DFT results

Ti<sub>4</sub>C<sub>2</sub>AsSe (P-6m2) / PBEsol / unit cell volume (8 atoms) 103.8 Å³
VCu2 (P6/mmm) / r²SCAN / unit cell volume 35.83 Å³ / number of formula units Z 1
V<sub>8</sub>Ni<sub>3</sub>Pd (C2/m) / PBEsol / unit cell volume (24 atoms) 295.9 Å³ / volume per atom 12.33 Å³
IrSbSe<sub>4</sub> (C2/m) / r²SCAN+rVV10 / unit cell volume (24 atoms) 590.9 Å³
CuAl<sub>5</sub>Se<sub>8</sub> (P-42m) / r²SCAN / unit cell volume (Z = 1) 333.6 Å³ / volume per atom 23.83 Å³
Ba2FeO4 (Pnma) / r²SCAN+U / unit cell volume 471.0 Å³ / number of formula units Z 4
K<sub>8</sub>Ag<sub>4</sub>InAl<sub>3</sub>As<sub>8</sub> (Pccm) / r²SCAN+rVV10 / unit cell volume 1209 Å³ / number of formula units Z 2
TaMo2ReS8 (P2/m) / rev-vdW-DF2 / unit cell volume (12 atoms) 213.8 Å³
ordered Hf<sub>0.5</sub>Zr<sub>0.5</sub>SiO<sub>4</sub> (I-4m2) / LDA / unit cell volume (24 atoms) 254.0 Å³
ScGe<sub>2</sub>SbTe<sub>5</sub> (P3m1) / rev-vdW-DF2 / unit cell volume (Z = 1) 262.3 Å³
MoRuRhIr (Pmmm) / r²SCAN / unit cell volume (Z = 1) 56.52 Å³
Ga3AlN2Sb2 (Cmm2) / LDA / unit cell volume 287.1 Å³ / number of formula units Z 2
KHg2InSe4 (I222) / r²SCAN / unit cell volume (16 atoms) 503.4 Å³ / volume per atom 31.47 Å³
SnGeO<sub>4</sub> (P2<sub>1</sub>/c) / PBE / unit cell volume 123.0 Å³ / number of formula units Z 2
InAl<sub>3</sub>As<sub>4</sub> (P-43m) / PBE / unit cell volume 199.1 Å³ / number of formula units Z 1
Cs2NaSbS4 (Fddd) / r²SCAN+rVV10 / unit cell volume 2188 Å³ / number of formula units Z 8